First-principles data

CaMoO6SrV (No. 4), metal: Ca; r2SCAN; reduction limit against Ca 1.56 V; capacity for Ca of the first step of reduction 72 mAh/g; oxidation limit against Ca 1.81 V; capacity for Ca of the first step of oxidation 72 mAh/g